Computed values

r2SCAN+rVV10 with HSE06 band edges predicts that Zn2SnO4(001) [spinel (100)] covered by CoO(100) has a valence band lineup (CoO measured from Zn2SnO4) of 1.26 eV and a conduction band lineup (CoO measured from Zn2SnO4) of 2.06 eV.
r2SCAN+rVV10 with HSE06 band edges predicts that cubic C(100) covered by InN(10-10), lattice match 3 (remark: this method missed its lab check) has a valence band lineup (InN measured from C) of -0.26 eV and a conduction band lineup (InN measured from C) of -4.88 eV.
r2SCAN+rVV10 with HSE06 band edges predicts that Pn-3m SiC2N4(100) on C2/m HgCdO2(100) has a valence band lineup (SiC2N4 measured from HgCdO2) of -0.19 eV and a conduction band lineup (SiC2N4 measured from HgCdO2) of 3.52 eV.
r2SCAN+rVV10 with HSE06 band edges predicts that P42/mnm SnO2(100) on Pm-3m KZnF3(110) has a valence band lineup (SnO2 measured from KZnF3) of 1.26 eV and a conduction band lineup (SnO2 measured from KZnF3) of -2.27 eV.
r2SCAN+rVV10 with HSE06 band edges gives CdSnAs2(100) covered by cubic CdS(100), lattice match 3 (remark: not checked against measurements) a valence band lineup (CdS measured from CdSnAs2) of -1.66 eV and a conduction band lineup (CdS measured from CdSnAs2) of 0.25 eV.
r2SCAN+rVV10 with HSE06 band edges gives MgTe2O5(001) covered by rhombohedral LaAlO3(11-20) a valence band lineup (LaAlO3 measured from MgTe2O5) of -1.65 eV and a conduction band lineup (LaAlO3 measured from MgTe2O5) of 0.325 eV.
r2SCAN+rVV10 with HSE06 band edges predicts that hexagonal GaN(11-20) covered by SnWO4(010) has a valence band lineup (SnWO4 measured from GaN) of 0.807 eV and a conduction band lineup (SnWO4 measured from GaN) of -0.615 eV.
r2SCAN+rVV10 with HSE06 band edges gives MoO3(100) covered by SnO(001) a valence band lineup (SnO measured from MoO3) of 2.79 eV and a conduction band lineup (SnO measured from MoO3) of -0.176 eV.